According to DFT (PBE), the lanthanum rhodium tin antimonide La3Rh3SnSb2 (space group Amm2) has a unit cell volume (Z = 2) of 424.2 Å³.
According to HSE06+D3, In7GaTe3Se5 (space group P3m1) has a cell volume V of 509.0 Å³ and a number of atoms in the cell of 16.